First-principles data

tetragonal Sr₂FeO₄ (space group #139) was studied in r2SCAN+U, where its ε_2^inter(3 eV) equals 5.3 and its ε_2^inter(5 eV) equals 0.75.
Within r2SCAN, orthorhombic ZrCu₂P₂ (space group #63) is found to have an ε_2^inter(0.5 eV) of 42, an ε_2^inter(0.75 eV) of 48, an ε_2^inter(1 eV) of 37, an ε_2^inter(1.25 eV) of 30, an ε_2^inter(1.5 eV) of 29 and an ε_2^inter(2 eV) of 23.
Within PBEsol, monoclinic Cs₂PuBr₅Cl (space group #8) is found to have a total magnetic moment per atom of 0.44 μ_B/atom.
Within HSE03, tetragonal Cu₂SiO₄ (space group #122) (biaxially strained by +0.8% in the (001) plane) is found to have a largest single-site spin moment (m_max) of 0.803 Bohr magnetons, an energy relative to the unstrained structure of 0.815 meV atom⁻¹ and an average of the two in-plane principal stresses (tension taken as positive) of 1.487 GPa.